compound & symmetry & functional & remark & result \\
\hline
Ni6B2P & P-62m & DFT (r2SCAN) & - & magnetic moment 0.00 μB/formula unit \\
Te16O33 & P1 & r2SCAN+rVV10 & - & magnetic moment per formula unit 0.00 μB \\
HgFeBrF4 & #12 & r2SCAN+U+rVV10 & - & total spin moment 0.00 μB per formula unit \\
FeAg & #123 & AM05 & - & net magnetisation per formula unit 2.86 Bohr magnetons \\
TlIF4 & P4/m & vdW-DF-cx & - & total magnetic moment 0.00 μB/formula unit \\
ZrRhSb & Pnma & DFT (r2SCAN) & - & total magnetic moment 0.00 μB/formula unit \\
Ca5Y2O7 & #139 & DFT (r2SCAN) & - & net magnetisation 0.00 μB per formula unit \\
Ho2TcIn & #225 & DFT (r2SCAN) & 4f moments left out & net moment 0.00 μB/formula unit \\
Na2KCrF6 & #225 & MS2 & - & magnetic moment per formula unit 3.0 μB \\
Fe2Pt3Pd7 & #12 & hybrid DFT (HSE06) & another spin order may be lower & net moment 10.83 μB/formula unit \\
Cu4Co3AlO8 & #166 & r2SCAN+U & - & total spin moment per formula unit 0.00 μB \\
ZrRuZnSn & #216 & r2SCAN+rVV10 & - & net moment per formula unit 0.00 μB \\